| crystal | symmetry | system | functional | computed band-gap bowing [eV] |
|---|---|---|---|---|
| PbTe0.629S0.371 | Fm-3m, #225 | configurationally random alloy | HSE06 hybrid DFT | -0.14 |